{"compound": "BSeF", "space_group": "P2₁/m", "method": "r2SCAN + spin-orbit coupling", "valence spin splitting [meV]": 0.00, "valence spin splitting coefficient α [eV Å]": 0.00, "conduction spin splitting [meV]": 0.00, "conduction spin splitting coefficient α [eV Å]": 0.00}